Simulation summary

olivine-type Mg2SiS4 (space group Pnma), V_S defect, on the 8d position, fractional coordinates 0.17, 0.52, 0.25 by r²SCAN with HSE06 band edges (remark: further charges may be stable) → number of unpaired electrons (q = +2) 0.00, number of unpaired electrons (q = +1) 1, number of unpaired electrons (q = 0) 0.00
Sc2CF2 (space group P-3m1), Fe on Sc's site by r²SCAN+rVV10 with HSE06 band edges (remark: further charges may be stable) → number of unpaired electrons (q = 0) 5, number of unpaired electrons (q = -1) 4